Simulation summary

Task: estimate the r²SCAN+rVV10 shifted to the HSE06 gap result for C$_{8}$HF$_{7}$N$_{2}$ in No. 145.
Answer: refractive index at 589 nm (E ⊥ c) 1.79 and refractive index at 589 nm for light polarized along c 1.60

Q: What does r²SCAN+U shifted to the HSE06 gap give for Ni2ScGeO6 in P1?
A: The 589 nm refractive index along an indicatrix axis inclined at 52° to b is 2.18, the n at 589 nm along the indicatrix axis 5° from the crystallographic c axis is 2.86 and the refractive index at 589 nm in a direction 10° from the a axis is 3.12.

Task: estimate the r²SCAN+rVV10 shifted to the HSE06 gap result for KNa$_{2}$Ag$_{3}$Cl$_{6}$ in No. 12.
Answer: n at 589 nm along the indicatrix axis 32° from the crystallographic c axis 1.81, refractive index for 589 nm light polarised parallel to the b-axis 1.82 and refractive index at 589 nm in a direction 44° from the a axis 1.83

Task: estimate the r²SCAN+rVV10 shifted to the HSE06 gap result for NaBr$_{7}$ in No. 2.
Answer: 589 nm refractive index along an indicatrix axis inclined at 31° to b 1.75, refractive index at 589 nm in a direction 53° from the a axis 2.55 and n at 589 nm along the indicatrix axis 11° from the crystallographic c axis 3.25